First-principles data

Crystal	Symmetry	Functional	Absorption cross section per particle volume (C_abs/V) for a small sphere immersed in water, 400 to 700 nm [μm²/μm³]	Absorption cross section per particle volume (C_abs/V) for a small sphere immersed in water, 700 to 1350 nm [μm²/μm³]
orthorhombic Ti3PdN	Cmcm, no. 63	r²SCAN	17	4.8
V6FeRu	Cmmm	r²SCAN	9.6	3.2
EuOI	P4/nmm	r2SCAN+rVV10	2.2	6.3